We ran PBEsol+DMFT on Hf1 Mo1 S6 Sn1 in Cm, No. 8 and found that its highest long-lived on-site d-electron moment in the paramagnetic (PM) phase is 0.516 μ_B, its maximum equal-time d-shell moment is 1.881 μ_B and its quasiparticle mass renormalisation is 1.281. When Co1 Mo1 Ni1 in P3m1, No. 156 is calculated with PBEsol+DMFT, the highest long-lived on-site d-electron moment in the paramagnetic (PM) phase is 0.428 μ_B, the maximum equal-time d-shell moment is 1.749 μ_B and the quasiparticle mass renormalisation is 1.664. We ran PBEsol+DMFT on VRh3 in Pm-3m and found that its highest long-lived on-site d-electron moment in the paramagnetic (PM) phase is 0.105 μ_B, its maximum equal-time d-shell moment is 1.857 μ_B and its quasiparticle mass renormalisation is 1.198. We ran PBEsol+DMFT on Fe5Sn in P-3m1 (-4.5% biaxial strain in the (0001) plane, other dimensions held) and found that its highest long-lived on-site d-electron moment in the paramagnetic (PM) phase is 2.108 μ_B and its maximum equal-time d-shell moment is 2.462 μ_B. We ran PBEsol+DMFT on P1 Ti1 in I41md, No. 109 and found that its highest long-lived on-site d-electron moment in the paramagnetic (PM) phase is 0.236 μ_B, its maximum equal-time d-shell moment is 1.610 μ_B and its quasiparticle mass renormalisation is 1.218. We ran PBEsol+DMFT on Al3 Co2 Fe1(101) in P4/mmm, No. 123 (5.4 Å thick film) and found that its highest long-lived on-site d-electron moment in the paramagnetic (PM) phase is 1.789 μ_B, its maximum equal-time d-shell moment is 2.310 μ_B and its quasiparticle mass renormalisation is 3.224. When the Os_{Ru} defect (site 2 of 2) in Mg3 O6 Ru1 in R-3, No. 148 (1/4 substitution) is calculated with PBEsol+DMFT, the highest long-lived on-site d-electron moment in the paramagnetic (PM) phase is 2.179 μ_B and the maximum equal-time d-shell moment is 2.556 μ_B. We ran PBEsol+DMFT on Ge4 Mn3 Ti5 in C2/m, No. 12 and found that its highest long-lived on-site d-electron moment in the paramagnetic (PM) phase is 2.515 μ_B and its maximum equal-time d-shell moment is 2.952 μ_B. We ran PBEsol+DMFT on Co3 Ge4 Ru1 Y2 in P-4m2, No. 115 and found that its highest long-lived on-site d-electron moment in the paramagnetic (PM) phase is 0.368 μ_B, its maximum equal-time d-shell moment is 1.448 μ_B and its quasiparticle mass renormalisation is 1.430. We ran PBEsol+DMFT on Co8 Mo1 Ti2 W1 in P3m1, No. 156 (pressure: 6 GPa) and found that its highest long-lived on-site d-electron moment in the paramagnetic (PM) phase is 0.302 μ_B, its maximum equal-time d-shell moment is 1.775 μ_B and its quasiparticle mass renormalisation is 1.404. When N2 Ni1 Y2 in I4/mmm, No. 139 is calculated with PBEsol+DMFT, the highest long-lived on-site d-electron moment in the paramagnetic (PM) phase is 0.000 μ_B, the maximum equal-time d-shell moment is 0.873 μ_B and the quasiparticle mass renormalisation is 1.085. When Al2 Ru5 in R-3m, No. 166 is calculated with PBEsol+DMFT, the highest long-lived on-site d-electron moment in the paramagnetic (PM) phase is 0.915 μ_B and the maximum equal-time d-shell moment is 1.771 μ_B. We ran PBEsol+DMFT on Pt3 Ru1 in P4/mmm, No. 123 and found that its highest long-lived on-site d-electron moment in the paramagnetic (PM) phase is 0.248 μ_B, its maximum equal-time d-shell moment is 1.594 μ_B and its quasiparticle mass renormalisation is 1.106. When Al3 Mo1 Y2 in R-3m, No. 166 is calculated with PBEsol+DMFT, the highest long-lived on-site d-electron moment in the paramagnetic (PM) phase is 0.281 μ_B, the maximum equal-time d-shell moment is 1.838 μ_B and the quasiparticle mass renormalisation is 1.099. When Li2 Nb2 S1 Se3 in P3m1, No. 156 is calculated with PBEsol+DMFT, the highest long-lived on-site d-electron moment in the paramagnetic (PM) phase is 0.063 μ_B and the maximum equal-time d-shell moment is 1.682 μ_B. We ran PBEsol+DMFT on Mn1 Ni1 Pd6 S8 in P2/m, No. 10 and found that its highest long-lived on-site d-electron moment in the paramagnetic (PM) phase is 4.115 μ_B and its maximum equal-time d-shell moment is 4.209 μ_B. We ran PBEsol+DMFT on the (11-20) surface of MnSe in P63/mmc (9.4 Å film) (remark: not the ground state) and found that its highest long-lived on-site d-electron moment in the paramagnetic (PM) phase is 4.154 μ_B and its maximum equal-time d-shell moment is 4.232 μ_B. We ran PBEsol+DMFT on Cr8 Nb3 Zn1 in P3m1, No. 156 and found that its highest long-lived on-site d-electron moment in the paramagnetic (PM) phase is 0.226 μ_B, its maximum equal-time d-shell moment is 1.994 μ_B and its quasiparticle mass renormalisation is 1.248. We ran PBEsol+DMFT on the neutral V_{Zn} defect in Cr2 Te4 Zn1 in Fd-3m, No. 227 (28-atom simulation cell) and found that its highest long-lived on-site d-electron moment in the paramagnetic (PM) phase is 3.391 μ_B and its maximum equal-time d-shell moment is 3.599 μ_B. We ran PBEsol+DMFT on Cu1 Mg1 Se4 Zn2 in I-42m, No. 121 and found that its highest long-lived on-site d-electron moment in the paramagnetic (PM) phase is 0.046 μ_B, its maximum equal-time d-shell moment is 0.413 μ_B and its quasiparticle mass renormalisation is 1.017. We ran PBEsol+DMFT on a slab cut parallel to the (110) plane of Ag1 Hf1 Zr2 (approx. thickness 9 Å, Ti instead of the outermost Zr) and found that its highest long-lived on-site d-electron moment in the paramagnetic (PM) phase is 0.899 μ_B, its maximum equal-time d-shell moment is 1.839 μ_B and its quasiparticle mass renormalisation is 1.469. When Se4 V3 in P-1, No. 2 (-1.5% [001] uniaxial strain) is calculated with PBEsol+DMFT, the highest long-lived on-site d-electron moment in the paramagnetic (PM) phase is 2.163 μ_B and the maximum equal-time d-shell moment is 2.584 μ_B. We ran PBEsol+DMFT on antiperovskite Co3SnC in Pm-3m and found that its highest long-lived on-site d-electron moment in the paramagnetic (PM) phase is 0.279 μ_B and its maximum equal-time d-shell moment is 1.416 μ_B. When L12 Ti3Al is calculated with PBEsol+DMFT, the highest long-lived on-site d-electron moment in the paramagnetic (PM) phase is 0.225 μ_B, the maximum equal-time d-shell moment is 1.678 μ_B and the quasiparticle mass renormalisation is 1.265. We ran PBEsol+DMFT on Al1 Mg2 Ni1 in P63/mmc, No. 194 and found that its highest long-lived on-site d-electron moment in the paramagnetic (PM) phase is 0.031 μ_B, its maximum equal-time d-shell moment is 0.900 μ_B and its quasiparticle mass renormalisation is 1.069. When Fe3 Se2 in Cmcm, No. 63 is calculated with PBEsol+DMFT, the highest long-lived on-site d-electron moment in the paramagnetic (PM) phase is 1.449 μ_B, the maximum equal-time d-shell moment is 2.171 μ_B and the quasiparticle mass renormalisation is 2.840. We ran PBEsol+DMFT on Mo1 O5 W1 in Amm2, No. 38 and found that its highest long-lived on-site d-electron moment in the paramagnetic (PM) phase is 0.314 μ_B, its maximum equal-time d-shell moment is 1.659 μ_B and its quasiparticle mass renormalisation is 1.233. When Co1 Ge2 Ni2 Ti1 in P4mm, No. 99 is calculated with PBEsol+DMFT, the highest long-lived on-site d-electron moment in the paramagnetic (PM) phase is 0.682 μ_B, the maximum equal-time d-shell moment is 1.629 μ_B and the quasiparticle mass renormalisation is 1.625. We ran PBEsol+DMFT on L1₂-ordered Pd3Ag(111) (4.5 Å thick film) and found that its highest long-lived on-site d-electron moment in the paramagnetic (PM) phase is 0.101 μ_B, its maximum equal-time d-shell moment is 0.649 μ_B and its quasiparticle mass renormalisation is 1.234. We ran PBEsol+DMFT on Co5 Cu1 Nb6 in Immm, No. 71 and found that its highest long-lived on-site d-electron moment in the paramagnetic (PM) phase is 0.933 μ_B, its maximum equal-time d-shell moment is 1.766 μ_B and its quasiparticle mass renormalisation is 2.272. When In substituting for Si in Ir2Ni4GaSi in P-4m2 (1 in 4) is calculated with PBEsol+DMFT, the highest long-lived on-site d-electron moment in the paramagnetic (PM) phase is 0.299 μ_B and the maximum equal-time d-shell moment is 1.068 μ_B. We ran PBEsol+DMFT on V3GaN in Cmcm and found that its highest long-lived on-site d-electron moment in the paramagnetic (PM) phase is 0.272 μ_B, its maximum equal-time d-shell moment is 1.872 μ_B and its quasiparticle mass renormalisation is 1.373.